DFT results

With r2SCAN, we obtain for Ta10NiPt [C2/m] a cell volume V of 410.9 Å³ and a number of formula units Z of 2.
With WC, we obtain for La2STeH2 [No. 164] a cell volume V of 118.8 Å³ and a number of atoms in the cell of 6.
With PBEsol, we obtain for CuPt-ordered In0.5Ga0.5Sb [No. 160] a cell volume V (hexagonal axes) of 379.2 Å³ and a number of atoms in the cell of 12.
With PBE, we obtain for ScLaSb [No. 139] a cell volume V of 346.0 Å³ and a number of formula units Z of 4.